PET-MAD-S 1.6 (machine-learned potential) gives zirconium monoboride in #62 a cell volume V (8 atoms) of 108.8 Å³.
rVV10 gives Ti3S2Se3Te in #156 a cell volume V of 201.5 Å³ and a number of formula units Z of 1.
PET-OMat (a learned potential that was trained on PBE), at its own relaxed structure and not DFT's gives CsCl-type ScAg a cell volume V of 40.60 Å³ and a number of formula units Z of 1.
DFT-r2SCAN gives ZnGaON in #26 a cell volume V of 93.12 Å³ and a number of formula units Z of 2.
DFT-r2SCAN gives AuAlGeSe4 in #82 a cell volume V of 349.4 Å³, a number of formula units Z of 2 and a volume per atom of 24.96 Å³.
PET-OMat-S (machine-learned potential) predicts that Ta2Cu in #123 has a cell volume V of 54.16 Å³ and a number of formula units Z of 1.
DFT-PBEsol gives Fe2MnNi5 in #47 a cell volume V of 86.68 Å³ and a number of formula units Z of 1.
DFT-r2SCAN gives Pt2Cu3Al5 in P4/mmm a cell volume V (10 atoms) of 136.1 Å³.
r2SCAN+rVV10 predicts that RbIn2Cl2F5 in #139 has a cell volume V (20 atoms) of 402.6 Å³ and a volume per atom of 20.13 Å³.
DFT-r2SCAN gives Ca2Pt in #225 a cell volume V (12 atoms) of 335.1 Å³.
PET-OMAD-S (machine-learned potential) gives ordered Hf0.25Zr0.75O2 in #115 a cell volume V of 132.4 Å³ and a number of atoms in the cell of 12.
DFT-PBEsol predicts that MgLuAg2 in #123 has a cell volume V (Z = 1) of 79.04 Å³.